Calculated properties

hybrid DFT (HSE06) predicts that Re₂N in P6₃/mmc, no. 194 has a cell volume (6 atoms) of 67.45 Å³.
DFT-PBEsol gives InCu3O2 in Cmce a unit cell volume of 372.6 Å³, a number of atoms in the cell of 24 and a volume per atom of 15.52 Å³.
r2SCAN+U+rVV10 predicts that NiCoSnO5 in P-1 has a cell volume (Z = 4) of 366.7 Å³ and a volume per atom of 11.46 Å³.
r2SCAN+rVV10 gives ZrAgIn2 in P4/mmm a unit-cell volume (Z = 1) of 81.86 Å³ and a volume per atom of 20.47 Å³.
DFT-PBEsol predicts that BaPt in P6₃/mmc, no. 194 has a unit cell volume (Z = 2) of 118.0 Å³ and a volume per atom of 29.51 Å³.
DFT (r2SCAN) gives Mn3Fe2Ga in I41md a unit cell volume (24 atoms) of 321.8 Å³ and a volume per atom of 13.41 Å³.
r2SCAN+rVV10 gives CsPt2Te3 in R-3m a unit cell volume (hexagonal axes, Z = 6) of 1169 Å³.
r2SCAN+rVV10 gives AuTaSbS₅ in C2/m, no. 12 a unit-cell volume of 2980 Å³ and a number of atoms in the cell of 128.
DFT-PBEsol predicts that Ni5Ag3 in Cmmm has a unit cell volume of 203.1 Å³ and a number of atoms in the cell of 16.
HISS predicts that CsKPdO₂ in C2/m, no. 12 has a cell volume V of 375.2 Å³, a number of formula units Z of 4 and a volume per atom of 18.76 Å³.
DFT (r2SCAN) predicts that ScPtCu₂ in Pmmn, no. 59 has a cell volume (8 atoms) of 116.6 Å³.
PET-OMat-S (machine-learned potential) gives Ta2Mo8AlNi in P-1 a cell volume (12 atoms) of 189.3 Å³.